{"formula": "AlInN₂(100) (Pmc2₁) [wurtzite (11-20)] with a ZrTe₂(0001) (P-3m1) overlayer, lattice match 3", "xc": "r²SCAN+rVV10 with HSE06 band edges", "remark": "this method failed a lab check: a barrier's change between two metals on one substrate", "electron barrier [eV]": 1.75, "hole barrier [eV]": 0.767}
{"formula": "Rb2Ga2Te3", "sg": "C2/m", "xc": "r²SCAN+rVV10", "field gradient Vzz (Ga) [×10²¹ V/m²]": -7.24, "field gradient's asymmetry (Ga)": 0.03, "quadrupole coupling size (Ga) [MHz]": 30.0, "highest NQR line (Ga) [MHz]": 15.0}
{"formula": "orthorhombic CaMgSSe", "sg": "Amm2", "xc": "LDA (VWN)", "calculated band gap [eV]": 2.38}
{"formula": "orthorhombic Al₃Ca₄Cu", "sg": "Pmm2", "xc": "r2SCAN", "interband ε2 (0.5 eV)": 47, "interband ε2 (0.75 eV)": 47, "interband ε2 (1 eV)": 30, "interband ε2 (1.25 eV)": 19, "interband ε2 (1.5 eV)": 17, "interband ε2 (2 eV)": 10}
{"formula": "La4RuZn2", "sg": "C2/m", "xc": "r2SCAN", "states at the Fermi level [per eV per atom]": 1.03}
{"formula": "orthorhombic Ca₂KN₄Re", "sg": "Pmn2₁", "xc": "r2SCAN", "nearest neighbours (Re–N) [Å]": 1.81, "nearest neighbours (Ca–N) [Å]": 2.33, "nearest neighbours (K–N) [Å]": 2.77}
{"formula": "orthorhombic K₃N₂NaO₅", "sg": "Immm", "xc": "r2SCAN", "hole mass (along b) [m_e]": 0.90}
{"formula": "monoclinic Ge₃O₈Sr₂", "sg": "P2₁/c", "xc": "r²SCAN shifted to the HSE06 gap", "refractive index at 589 nm (along b)": 1.69, "refractive index at 589 nm (perpendicular to the bc plane)": 1.70, "refractive index at 589 nm (along c)": 1.75}
{"formula": "Sr2CdO3", "sg": "I4/mmm", "xc": "EV93", "remark": "doubtful", "hole mass (harmonic mean over directions) [m_e]": 1.331}
{"formula": "ilmenite-type cadmium metagermanate", "xc": "r2SCAN", "gap slope with pressure [meV/GPa]": 43.9, "calculated gap slope with log volume [eV]": -7.57, "calculated least direct gap slope with log volume [eV]": -7.50, "hydrostatic bulk modulus [GPa]": 173}
{"formula": "trigonal BrMgO₆Tl", "sg": "P312", "case": "in the unit cell of MgTlO₆I", "xc": "WC", "density of states within about 0.2 eV of the Fermi level [states/eV per atom]": 0.517}
{"formula": "NaAuIn2", "sg": "Cmcm", "xc": "r2SCAN", "permittivity at 633 nm (ε1)": -8.9, "permittivity at 633 nm (ε2)": 20}